First-principles data

Formula & Space group & Theory & Result \\
\hline
NiAs-type palladium antimonide & - & DFT (r2SCAN) & unit cell volume 82.52 Å³; number of atoms in the cell 4 \\
Zn$_8$SeTe$_7$ & #25 & DFT (r2SCAN) & cell volume V 444.5 Å³; number of formula units Z 1 \\
Al$_4$As$_3$Sb & #38 & DFT (LDA) & conventional cell volume 380.5 Å³; number of formula units Z 2 \\
TiReFe$_4$ & #216 & DFT (r2SCAN) & volume of the unit cell (Z = 4) 309.1 Å³; volume per atom 12.88 Å³ \\
Y8SiAs4S3 & R-3m & DFT (r2SCAN) & volume of the unit cell (hexagonal axes) 1128 Å³; number of atoms in the cell 48 \\
U$_2$BiN$_2$ & #139 & MACE-MPA-0 (machine-learned potential) & unit cell volume 190.1 Å³; number of atoms in the cell 10 \\
C$_{40}$H$_{16}$Br$_2$N$_8$O$_2$ & #5 & r2SCAN+rVV10 & cell volume 1624 Å³; number of atoms in the cell 136 \\
SiGe$_7$ & #115 & SCAN & volume of the conventional unit cell 179.0 Å³; number of formula units Z 1 \\
ScTaC$_2$ & #166 & DFT (r2SCAN) & unit cell volume (hexagonal axes) 140.4 Å³; number of atoms in the cell 12 \\
NaSbTeO$_6$ & #163 & DFT (r2SCAN) & unit cell volume (Z = 2) 241.7 Å³ \\
YSc$_3$Al$_2$N$_6$ & #8 & DFT-PBEsol & unit cell volume (Z = 2) 259.3 Å³ \\
SnGeSSe & #160 & MACE-MPA-0 (machine-learned potential) & unit cell volume (hexagonal axes) 295.8 Å³; number of formula units Z 3; volume per atom 24.65 Å³ \\
Ti3NiSi4 & Pm & DFT-PBEsol & unit-cell volume (8 atoms) 110.0 Å³ \\
Ga (gallium) & #166 & DFT (r2SCAN) & unit cell volume (hexagonal axes, 36 atoms) 780.2 Å³ \\
cinnabar mercury telluride & - & SevenNet-0 (machine-learned potential) & unit cell volume (Z = 3) 199.0 Å³; volume per atom 33.16 Å³ \\
Hf$_6$Hg$_5$C$_5$ & #164 & DFT (r2SCAN) & conventional cell volume 274.6 Å³; number of formula units Z 1 \\